r²SCAN predicts that orthorhombic Fe3Ni2Pd2 [Cmmm, no. 65] has a Fe 3d partial density of states at the Fermi level per eV per Fe atom of 0.73, a Ni 3d partial density of states at the Fermi level per eV per Ni atom of 0.44 and a Pd 4d partial density of states at the Fermi level per eV per Pd atom of 0.19.